DFT results

At the DFT-HSE06 level, ordered LaAl0.75In0.25Se2 (Cm) shows an average In nearest-neighbor distance of 2.620 angstrom and an average Al nearest-neighbor distance of 2.458 angstrom.